{"formula": "FePt5", "sg": "P-62m", "case": "(10-10) surface, 8.2 Å film", "xc": "DFT (LDA)", "electronic density of states near the Fermi level (within about 0.2 eV) [states/eV per atom]": 1.490, "spin polarization P close to the Fermi level [%]": 3.63, "largest single-site spin moment (m_max) [μB]": 3.079}